{"compound": "ZrVW", "space_group": "Imma, #74", "method": "r2SCAN meta-GGA", "remark": "the magnetic order is undecided", "total spin moment per formula unit [μB]": 0.00}
{"compound": "Co2MoSi3", "space_group": "Pmc2_1, #26", "method": "DFT (PBE)", "remark": "another spin order may be lower", "total spin moment per formula unit [μB]": 0.73}
{"compound": "Ag4TiTe4", "space_group": "I-42m", "method": "r²SCAN+rVV10", "total spin moment per formula unit [μB]": 0.00}
{"compound": "VPtSe4", "space_group": "C2/m", "method": "HSE06 hybrid DFT", "remark": "another spin order may be lower", "total spin moment per formula unit [μB]": 1.35}
{"compound": "SrHf3S6", "space_group": "C2/m, #12", "method": "r²SCAN+rVV10", "total spin moment per formula unit [μB]": 0.00}
{"compound": "BeCN2", "space_group": "Pbcm", "method": "r2SCAN meta-GGA", "total spin moment per formula unit [μB]": 0.00}
{"compound": "TiIrBr6", "space_group": "C2/c, #15", "method": "r2SCAN meta-GGA", "remark": "another spin order may be lower", "total spin moment per formula unit [μB]": 1.00}
{"compound": "MnCo15", "space_group": "Pm-3m", "method": "vdW-DF2", "remark": "another spin order may be lower", "total spin moment per formula unit [μB]": 29.00}